According to DFT-r2SCAN, Zr2Si [I4/mcm] has a free-carrier plasma frequency of 3.46 eV, an rms electron group velocity at EF of 4.52 ×10⁵ m/s, a ρλ of 19.9 ×10⁻¹⁶ Ω m², a ħω_p,min of 2.77 eV, a ħω_p (max) of 4.53 eV and a ρλ product along the best axis of 12.3 ×10⁻¹⁶ Ω m². According to HSE06 + spin-orbit coupling, electrons in Ba(ClO3)2·H2O [C2/c] has a peak τ-scaled power factor σS²/τ at 300 K of 16 ×10¹⁰ W/(m K² s), a peak τ-scaled power factor σS²/τ at 600 K of 28 ×10¹⁰ W/(m K² s) and a peak τ-scaled power factor σS²/τ at 900 K of 33 ×10¹⁰ W/(m K² s).